DFT results

We ran DFT (PBEsol) on GaAl3P4 [Pmm2] (+1.5% biaxial strain in the (100) plane) and found that its volume per atom is 21 Å^3/atom.

When La5Ge2Bi2 [No. 64] is calculated with r²SCAN+rVV10, the volume per atom is 32 Å^3/atom.

When Fe2CoPtNi2 [P4mm] is calculated with DFT (r2SCAN), the volume per atom is 12 Å^3/atom.

When InAl7As5P3 [R3m] is calculated with DFT (PBEsol), the volume per atom is 23 Å^3/atom.